ordered SnSe0.5S0.5 (Pmc21, orthorhombic), temperature: 900, bands: hse06, carriers: electrons, doping: 19; AMSET without the carriers' screening of phonons (r2SCAN's bands fitted to HSE06's, with spin-orbit coupling); Seebeck coefficient with 10¹⁹ electrons per cm³ at 900 K by AMSET -354 μV/K
Ag2CdSiTe4 (I-42m); AMSET without the carriers' screening of phonons (r2SCAN's bands fitted to HSE06's, with spin-orbit coupling); Seebeck coefficient with 10¹⁹ electrons per cm³ at 900 K by AMSET -220 μV/K; rate at which polar phonons scatter electrons in the pure crystal at 900 K 67.6 per ps; share of polar phonons in the pure crystal's scattering of electrons at 900 K 89 %
TlCuO (I41/a, tetragonal), temperature: 900, bands: hse06, carriers: electrons, doping: 19; AMSET without the carriers' screening of phonons (r2SCAN's bands fitted to HSE06's, with spin-orbit coupling); Seebeck coefficient with 10¹⁹ electrons per cm³ at 900 K by AMSET -322 μV/K; peak power factor with electrons at 900 K by AMSET 5.4 μW/(cm K²); peak power factor with electrons at 900 K by AMSET along the best axis 6.5 μW/(cm K²); ratio of the best axis's peak power factor with electrons at 900 K by AMSET to the worst axis's at that doping 2.1; peak figure of merit with electrons at 900 K for an assumed lattice 0.35